DFT results

Q: What does r2SCAN give for Al6Ge (Cmcm)?
A: The volume of the unit cell (56 atoms) is 987.3 Å³.

Q: What does r2SCAN give for Ba5PdN (C2/c, No. 15)?
A: The volume of the unit cell is 1450 Å³ and the number of formula units Z is 4.

Q: What does r2SCAN give for BaCu2S2 (I4/mmm, No. 139)?
A: The volume of the unit cell is 191.1 Å³ and the number of atoms in the cell is 10.

Q: What does MACE-MPA-0 (machine-learned potential) give for YInSiGeO7 (P1, No. 1)?
A: The volume of the unit cell (11 atoms) is 147.5 Å³.

Q: What does r2SCAN give for TlAgCdS2 (I-4m2)?
A: The volume of the unit cell (10 atoms) is 241.0 Å³ and the volume per atom is 24.10 Å³.

Task: estimate the r2SCAN result for pyrochlore Gd2Hf2O7.
Answer: volume of the unit cell 1170 Å³ and number of atoms in the cell 88

Task: estimate the r2SCAN+rVV10 result for CaEuSnCl6 (P3m1, No. 156).
Answer: volume of the unit cell (Z = 1) 236.6 Å³

Task: estimate the r2SCAN result for Ag2CdSnSe2Te2 (Ama2, No. 40).
Answer: volume of the unit cell 1000 Å³ and number of formula units Z 4

Task: estimate the MACE-MPA-0 (machine-learned potential) result for CuSiO3 (R3c, No. 161).
Answer: volume of the unit cell (hexagonal axes) 263.2 Å³ and number of formula units Z 6

Q: What does r2SCAN give for Cu6Pd2BiSb (P-6m2, No. 187)?
A: The volume of the unit cell is 163.3 Å³ and the number of atoms in the cell is 10.

Q: What does PET-OMat-S (machine-learned potential) give for Fe2Mn3Pt2Ni (Amm2, No. 38) (remark: doubtful: it relaxed to a cell whose proportions differ from the given one's by over 8%)?
A: The volume of the unit cell (16 atoms) is 209.2 Å³.

Q: What does r2SCAN give for BiHg2F7 (Cc, No. 9)?
A: The volume of the unit cell is 553.6 Å³, the number of formula units Z is 4 and the volume per atom is 13.84 Å³.

Q: What does r2SCAN give for Zn4P6N12O (I-43m, No. 217)?
A: The volume of the unit cell (46 atoms) is 515.2 Å³.

Q: What does HSE06 give for BaAgZn2 (R-3m, No. 166)?
A: The volume of the unit cell (hexagonal axes) is 319.2 Å³ and the number of formula units Z is 3.

Q: What does r2SCAN give for BaNiTe3 (P21/m, No. 11)?
A: The volume of the unit cell (Z = 4) is 639.2 Å³.

Task: estimate the PBEsol result for ordered Cd0.4Zn0.6O (R-3m, No. 166).
Answer: volume of the unit cell (hexagonal axes, 30 atoms) 330.3 Å³ and volume per atom 11.01 Å³

Task: estimate the r2SCAN+rVV10 result for SrAl2Te4 (P4/nbm, No. 125).
Answer: volume of the unit cell 463.0 Å³ and number of formula units Z 2

Q: What does r2SCAN give for NiAs-type ScTe?
A: The volume of the unit cell (4 atoms) is 103.0 Å³ and the volume per atom is 25.75 Å³.

Q: What does r2SCAN+rVV10 give for AcP (Fm-3m, No. 225)?
A: The volume of the unit cell is 249.0 Å³, the number of atoms in the cell is 8 and the volume per atom is 31.13 Å³.

Q: What does r2SCAN+rVV10 give for SiBiS (C2/m, No. 12)?
A: The volume of the unit cell (12 atoms) is 317.7 Å³.

Q: What does rev-vdW-DF2 give for RbLuS2 (P63/mmc, No. 194)?
A: The volume of the unit cell is 205.7 Å³, the number of formula units Z is 2 and the volume per atom is 25.72 Å³.

Task: estimate the PBEsol result for LaRu2GeP (I4mm, No. 107).
Answer: volume of the unit cell 173.9 Å³ and number of atoms in the cell 10

Task: estimate the r2SCAN+D4 result for CdGeI4 (C2/m, No. 12).
Answer: volume of the unit cell (12 atoms) 437.8 Å³

Task: estimate the PET-OMat-S (machine-learned potential) result for IrCo2PdSi4 (Pmmm, No. 47).
Answer: volume of the unit cell (Z = 1) 99.71 Å³